Computed values

- Al2MgTe4 (space group I4/m), temperature: 300: r2SCAN+rVV10 c-axis κ_lat at 300 K from first-principles Boltzmann transport (r²SCAN) 5.32 W/mK
- Au8Ag3Pd (space group P-1): r2SCAN theoretical SOC-corrected band gap 0.00 eV
- UEu2SrO6 (space group P2_1/c): r2SCAN volume per atom 15.8 Å³ per atom
- CuFeZr2 (space group P4/mmm): r2SCAN interband ε2 at 0.5 eV 58, interband ε2 at 0.75 eV 36, interband ε2 at 1 eV 30, interband ε2 at 1.25 eV 22, interband ε2 at 1.5 eV 19, interband ε2 at 2 eV 18
- Zr5P2Se4 (space group C2/m), Hf dopant on a Zr site (site 1 of 3), 1 in 15: rVV10 ΔE_sub 0.57 eV
- TiSi2C3 (space group P63mc), +3% uniaxial strain along [0001], other dimensions held: HSE06 theoretical Eg^dir 2.192 eV
- PaSr3Na2Se6 (space group C2/m): r2SCAN+rVV10 electron effective mass along an axis tilted 5 degrees from [101] 4.0 m_e, electron effective mass along [010] 4.5 m_e, electron effective mass along an axis tilted 5 degrees from [10−1] 10 m_e
- AlSrAs (space group Pnma): r2SCAN+rVV10 interband ε2 at 0.5 eV 18, interband ε2 at 0.75 eV 5.9, interband ε2 at 1 eV 4.0, interband ε2 at 1.25 eV 3.8, interband ε2 at 1.5 eV 3.8, interband ε2 at 2 eV 10